Computed values

HfPd7Ge2 in I4/mmm; DFT (r2SCAN); shear elastic modulus 61.6 GPa; tensile modulus 165 GPa; Poisson coefficient 0.34; D_calc 11 g/cc; incompressibility K 169 GPa; universal anisotropy index (5G_V/GR + KV/KR − 6) 0.31
L12 Mn3Ge in Pm-3m; DFT (r2SCAN); shear elastic modulus 67 GPa; tensile modulus 160 GPa